* Co4IrPt (P4/mmm): r2SCAN meta-GGA conventional cell volume (Z = 1) 74.94 Å³
* V2W4O17 (P-1): r2SCAN meta-GGA conventional cell volume (23 atoms) 356.7 Å³
* YSc3S4 (Pm-3m): DFT (PBEsol) conventional cell volume (Z = 1) 144.3 Å³, volume per atom 18.04 Å³
* AgCrGeS4 (P2/m): r2SCAN meta-GGA conventional cell volume 146.7 Å³, number of atoms in the cell 7
* NbW2CN2 (P3m1): r2SCAN meta-GGA conventional cell volume 150.7 Å³, number of formula units Z 2
* RbKHgTe (I-4m2): DFT (PBEsol) conventional cell volume 289.0 Å³, number of formula units Z 2, volume per atom 36.12 Å³
* La2(Te2O4)(SO4)2 (P21/c): r2SCAN+rVV10 conventional cell volume 528.8 Å³, number of formula units Z 2
* SrAg2GeS3Se (P1): DFT (PBEsol) conventional cell volume 179.8 Å³, number of atoms in the cell 8
* L12 Ag3In: DFT-LDA conventional cell volume 68.15 Å³, number of atoms in the cell 4
* TiV3O8 (P1): r2SCAN+U conventional cell volume 278.2 Å³, number of atoms in the cell 24
* AgZn3 (P63/mmc): r2SCAN meta-GGA conventional cell volume 118.4 Å³, number of formula units Z 2
* SrMg2Ag2 (I4/mmm): DFT (PBEsol) conventional cell volume 241.7 Å³, number of atoms in the cell 10, volume per atom 24.17 Å³
* TaRe3Se6Te2 (P-6m2): rev-vdW-DF2 conventional cell volume (Z = 1) 267.0 Å³
* Bi4Sb4S6Te5Se (Pm): SevenNet-0+D3(BJ) (machine-learned potential) conventional cell volume 550.8 Å³, number of atoms in the cell 20
* β-CsCl: DFT (PBE) conventional cell volume 353.2 Å³, number of formula units Z 4, volume per atom 44.15 Å³
* GaScO3 (Cm): r2SCAN+rVV10 conventional cell volume 232.2 Å³, number of atoms in the cell 20
* Ge2SnSiO8 (Imm2): r2SCAN meta-GGA conventional cell volume 231.4 Å³, number of formula units Z 2
* TlGaSTe (Fmmm): SevenNet-0 (machine-learned potential) conventional cell volume 904.1 Å³, number of formula units Z 8, volume per atom 28.25 Å³
* TiSi3C4 (P-43m): DFT (PBEsol) conventional cell volume 87.87 Å³, number of formula units Z 1
* TaNbCo4Mo2 (P-4m2): r2SCAN meta-GGA conventional cell volume (8 atoms) 106.8 Å³
* Mn8Ga4CN3 (P-3m1): r2SCAN meta-GGA conventional cell volume (16 atoms) 188.6 Å³
* CaScCo2Pb2 (P-3m1): PET-OMat-S (machine-learned potential) conventional cell volume (6 atoms) 128.9 Å³
* D024 HfPd3: MACE-MPA-0 (machine-learned potential) conventional cell volume 258.8 Å³, number of formula units Z 4
* LuBiO4 (C2/c): r2SCAN meta-GGA conventional cell volume (Z = 4) 305.2 Å³